When CaIn3Bi2 (C2/c) is calculated with r²SCAN+rVV10, the Ca 3d contribution to N(E_F) in states per eV per Ca atom is 0.22, the In 5s contribution to N(E_F) in states per eV per In atom is 0.088, the In 5p contribution to N(E_F) in states per eV per In atom is 0.23, the Bi 6s contribution to N(E_F) in states per eV per Bi atom is 0.039 and the Bi 6p contribution to N(E_F) in states per eV per Bi atom is 0.30. We ran r2SCAN on Ni₁₂ZnAs₃ (P4/mmm) and found that its Ni 3d contribution to N(E_F) in states per eV per Ni atom is 0.73, its Zn 3d contribution to N(E_F) in states per eV per Zn atom is 0.005, its As 4s contribution to N(E_F) in states per eV per As atom is 0.031 and its As 4p contribution to N(E_F) in states per eV per As atom is 0.31. When Ni₆PtCu₂ (C2/m) is calculated with r2SCAN, the Ni 3d contribution to N(E_F) in states per eV per Ni atom is 1.15, the Pt 5d contribution to N(E_F) in states per eV per Pt atom is 0.60 and the Cu 3d contribution to N(E_F) in states per eV per Cu atom is 0.27. We ran r2SCAN on Ga₂Ti₅N₃ (R-3m) and found that its Ga 4s contribution to N(E_F) in states per eV per Ga atom is 0.008, its Ga 4p contribution to N(E_F) in states per eV per Ga atom is 0.14, its Ti 3d contribution to N(E_F) in states per eV per Ti atom is 0.96 and its N 2p contribution to N(E_F) in states per eV per N atom is 0.12. When Sr₂Ni₂Zn₃ (C2/m) is calculated with r2SCAN, the Sr 4d contribution to N(E_F) in states per eV per Sr atom is 0.58, the Ni 3d contribution to N(E_F) in states per eV per Ni atom is 0.49 and the Zn 3d contribution to N(E_F) in states per eV per Zn atom is 0.011. When Mg2CrPd8 (C2/m) is calculated with r2SCAN, the Cr 3d contribution to N(E_F) in states per eV per Cr atom is 1.53 and the Pd 4d contribution to N(E_F) in states per eV per Pd atom is 0.66. We ran r2SCAN on MgPtCu2 (I-4m2) and found that its Pt 5d contribution to N(E_F) in states per eV per Pt atom is 0.17 and its Cu 3d contribution to N(E_F) in states per eV per Cu atom is 0.074. When GdPtAl (Pnma) is calculated with r2SCAN, the Gd 5d contribution to N(E_F) in states per eV per Gd atom is 0.56, the Gd 4f contribution to N(E_F) in states per eV per Gd atom is 0.036, the Pt 5d contribution to N(E_F) in states per eV per Pt atom is 0.14 and the Al 3p contribution to N(E_F) in states per eV per Al atom is 0.44.